Computed values

r2SCAN+rVV10 gives monoclinic WNbS5 [P2_1] a net magnetic moment of 0.00 μB/formula unit.

WC gives cubic GaCo2Ge [Fm-3m] a net magnetic moment of 1.18 μB/formula unit.

r2SCAN+rVV10 predicts that tetragonal Cd4CaTe5 [I-4m2] has a total spin moment of 0.00 μB per formula unit.

HSE06+D3 gives Bi2Sn3Te6 [R-3m] a net magnetic moment of 0.00 μB per formula unit.